Calculated properties

At the r²SCAN level, orthorhombic Sc₃NiIr₂ [Cmmm, no. 65] shows a width of hyperbolic range of 0.00 eV and a mean interband ε2 from 800 to 2500 nm of 38.
At the r²SCAN level, Zr4PtAl [I422] shows a width of hyperbolic range of 0.00 eV and a mean interband ε2 from 800 to 2500 nm of 63.